First-principles data

Formula, Symmetry, Theory, Remark, B/G ratio, Longitudinal wave speed c_L [km s⁻¹], Transverse elastic wave velocity v_t [km s⁻¹], v_m [km s⁻¹], Debye temp. [K], κ_min [W/m-K]
orthorhombic InPd₃Sr₄, Pmm2, DFT (r2SCAN), "metallic, and in good metals electrons carry most of the heat", 2.43, 3.22, 1.66, 1.86, 179, 0.38
orthorhombic GaLaPtSi, Cmcm, DFT (r2SCAN), "metallic, and in good metals electrons carry most of the heat", 1.94, 4.60, 2.55, 2.84, 308, 0.72
hexagonal AgLaSi, P6₃mc, DFT (r2SCAN), "metallic, and in good metals electrons carry most of the heat", 1.76, 4.66, 2.65, 2.95, 305, 0.67
Sc2NiGa3, Cm, DFT (r2SCAN), "metallic, and in good metals electrons carry most of the heat", 1.72, 5.52, 3.16, 3.51, 409, 1.0